Computed values

Calculations on a dilute Cu solute in TiVC2 [R-3m] with r²SCAN yield a dissolution energy of copper of 2.71 eV, a solution energy of Cu at the solubility limit of 2.71 eV, a ΔV per Cu atom of 9.4 Å3 and an excess of the dissolution enthalpy at saturation over its element-referenced value of 0.00 eV.
Calculations on orthorhombic CsBaTa$_3$Ru$_8$In$_2$Sn$_5$ [Pmm2] with r2SCAN+rVV10 yield a ΔE$_f$ of -0.34 eV per atom.
Calculations on copper scandium oxide (10$\bar{1}$0) with a gold(100) overlayer with r2SCAN+rVV10 yield a minimum interfacial distance of 2.32 Å and an interface dipole Δ of 0.72 eV.
With PET-OMAD-S (machine-learned potential), we obtain for Nb4GeC2Sb [P-6m2] a lowest optical phonon frequency at Γ (imaginary shown as negative) of 85.99 cm-1.
With r²SCAN, we obtain for tetragonal KBrF$_4$ [I4/mcm] a Froehlich coupling parameter of the electron polaron of 5.94, a Fröhlich coupling constant α for holes of 32.1 and an average energy of the polar longitudinal-optic modes of 40 meV.
With r2SCAN+rVV10, we obtain for monoclinic Ba$_2$Bi$_2$O$_2$Se$_3$ [C2/m] (at 600 K) a 3rd-order/2nd-order force ratio in percent for thermal displacements with classical statistics of 28, a four-phonon share of heat-carrying phonon scattering in per cent of 20 and a Wigner coherence term as a percentage of total κ$_L$ of 24.
With r2SCAN+rVV10, we obtain for monoclinic RhGeTe$_4$ [C2/m] an ε″ (interband, 0.5 eV) of 38, an ε″ (interband, 0.75 eV) of 39, an ε″ (interband, 1 eV) of 37, an ε″ (interband, 1.25 eV) of 42, an ε″ (interband, 1.5 eV) of 35 and an ε″ (interband, 2 eV) of 26.
Calculations on rhombohedral Ho$_6$WO$_{12}$ [R$\bar{3}$] with r²SCAN (remark: 4f levels left out) yield an E$_{hull}$ of 0.0 meV atom⁻¹, a ρ of 9.03 g/cc and an energy of formation including the spin-orbit interaction of -3.668 eV per atom.
Calculations on rhombohedral Na$_3$Sc$_3$NpSe$_8$ [R$\bar{3}$m] with HSE06 yield a calculated E$_g$^dir of 2.40 eV.
Calculations on Pd3FeAg2 [P4/mmm] with PBEsol+DMFT yield a calculated bandgap energy of 0.00 eV.
With r²SCAN, we obtain for tetragonal MgMnGe [P4/nmm] a mean coefficient of linear thermal expansion at 1000 K of 17.3 10⁻⁶/K.
Calculations on a neutral Ca vacancy in Ca4Bi2O [I4/mmm] (site 4c at 0 0.5 0, Ca-rich) with r2SCAN+rVV10 yield an E$_{form}$ of 3.22 eV.
Calculations on rhombohedral Sc$_4$Pd$_2$ZnGa [R$\bar{3}$m] with r²SCAN yield an average Bader volume of Sc of 11.5 Å3, an average Bader volume of Pd of 27.1 Å3, an average Bader volume of Zn of 22.0 Å3 and an average Bader volume of Ga of 24.3 Å3.
With r²SCAN, we obtain for dilute $\mathrm{B_{Si}}$ in orthorhombic Ir$_2$Si [Pnma] an enthalpy of solution at saturation of 0.88 eV and a solute relaxation volume of -4.6 Å³ per solute atom.
Calculations on orthorhombic RbLaF$_4$ [Pnma] with r²SCAN yield a rubidium 4p occupation number per atom of 6.0, a Rb 4p-band center vs. VBM (occupied states) of -6.65 eV, a lanthanum 5d occupation number per atom of 0.9, a La 5d-band center vs. VBM (occupied states) of -1.86 eV, a lanthanum 4f occupation number per atom of 0.2 and a La 4f-band center vs. VBM (occupied states) of -1.13 eV.
Calculations on tetragonal Au$_4$MnS$_4$ [I$\bar{4}$2m] with PBEsol+DMFT yield a maximum dynamically screened moment of a d shell in the paramagnetic state of 3.988 Bohr magnetons and a largest instantaneous d-shell magnetic moment of 4.088 Bohr magnetons.
Calculations on a Ca$_3$BiN(100)/hafnium oxide (001) [Pbca] junction with r2SCAN+rVV10 with HSE06 band edges yield a valence band offset (Ca$_3$BiN relative to HfO$_2$) of 4.05 eV and a conduction band offset (Ca$_3$BiN relative to HfO$_2$) of -1.25 eV.
With HSE06, we obtain for AgGaO2 [R3m] a high-frequency dielectric constant ε$_∞$ of 4.99, a refractive index n of 2.23, a birefringence Δn of 0.073, a R (below E$_g$) of 0.146 and an electronic polarizability α$_e$ of 6.33 Å³ per formula unit.
Calculations on hexagonal La$_2$Ni$_2$GeP [P$\bar{6}$m2] with r²SCAN yield a bulk modulus K of 102 GPa.
Calculations on the Mössbauer hyperfine parameters of 119Sn in hexagonal Ca$_3$PtIn$_3$Sn$_2$ [P$\bar{6}$2m] with r²SCAN yield a Sn Mössbauer isomer shift with respect to CaSnO$_3$ or SnO$_2$ of 1.95 mm/s, a quadrupole splitting (QS) at the Sn site of 1.84 mm/s, a principal EFG component V$_{zz}$ at the Sn site of -22.2 ×10²¹ V/m² and an asymmetry parameter η of the Sn EFG tensor of 0.00.
With r²SCAN, we obtain for the cubic Nb$_3$Al$_2$N(110) surface [P4$_1$32] a specific surface energy of 2.31 J/m².
Calculations on cubic IrPdCuGa [F$\bar{4}$3m] with PBEsol yield a mean atomic volume of 13.3 Å^3/atom.
With r2SCAN+rVV10 shifted to the HSE06 gap, we obtain for orthorhombic Ag$_2$CuBr$_2$Cl [Cmc2$_1$] a static refractive index n(0) of 2.18, a high-frequency dielectric constant ε$_∞$ of 4.76, a real refractive index (589 nm) of 2.37, an optical anisotropy Δn in the long-wavelength limit of 0.136, a refractive-index anisotropy at 589 nm of 0.287 and an energy at which direct absorption first reaches 1 per micrometre of 2.00 eV.
Calculations on M-fergusonite SmNbO$_4$ with r²SCAN (remark: 4f levels left out) yield a pressure derivative of the band gap of -14.9 meV/GPa, a calculated volume deformation potential of the band gap a$_V$ of 2.00 eV, a calculated dE_g^dir/d ln V of -0.77 eV and an incompressibility K of 134 GPa.
With r2SCAN+rVV10, we obtain for MgZn2Cl6 [Ibam] a principal EFG component V$_{zz}$ at the Mg site of -0.71 ×10²¹ V/m², an asymmetry parameter η of the Mg EFG tensor of 0.95, a magnitude of the Mg quadrupole coupling constant of 3.42 MHz, a highest Mg NQR frequency of 0.911 MHz, a principal EFG component V$_{zz}$ at the Zn site of -1.62 ×10²¹ V/m² and an asymmetry parameter η of the Zn EFG tensor of 0.81.
Calculations on Cs3AuI2 [I4/mmm] with HSE06 yield a calculated smallest valence-to-conduction band gap at the same k-point of 3.406 eV.
Calculations on Mg2Co [I4/mcm] with r²SCAN yield a cobalt 3d density of states at the Fermi energy per eV per cobalt atom of 0.59.
With r2SCAN+rVV10 with HSE06 band edges, we obtain for chromium(110) deposited on Ti-terminated lead titanate (100) a φ$_{Bn}$ of 0.16 eV.
Calculations on tetragonal Eu$_2$H$_2$BrCl [P4mm] with r²SCAN yield a conduction-band density-of-states effective mass of 0.43 m₀, a conduction-band effective DOS at 300 K of 7.1e+18 per cm³, an energy offset of the next same-spin conduction band of 1.03 eV, an energy separation to the opposite-spin conduction band minimum of 0.48 eV, a m*$_{DOS}$,h of 48 m₀ and a N$_v$ at 300 K of 8.5e+21 per cm³.
Calculations on orthorhombic MnSbSe$_2$Br [Pnma] with r2SCAN+rVV10 yield a modulus of elasticity in shear of 22.0 GPa, a Young's modulus of 55.3 GPa, a Poisson's ratio of 0.26, a ρ of 5.48 g/cc, an incompressibility K of 36.6 GPa and a universal anisotropy of 0.28.
With r²SCAN, we obtain for tetragonal CaZn$_9$Si$_2$ [I4$_1$/amd] a mean atomic volume of 15.9 Å^3/atom.
With r²SCAN, we obtain for $\mathrm{Sb_{Se}}$ in orthorhombic Ba$_3$InSe$_4$Br [Fmmm] (1 in 16) a net spin magnetisation per cell of 1 Bohr magnetons and a maximum site-projected spin moment of 0.298 Bohr magnetons.